Sm₃Sb₅O₁₂ in I-43m / r2SCAN meta-GGA / mean on-site interatomic force constant (IFC) for Sm 227 N/m / mean on-site interatomic force constant (IFC) for Sb 309 N/m / mean on-site interatomic force constant (IFC) for O 180 N/m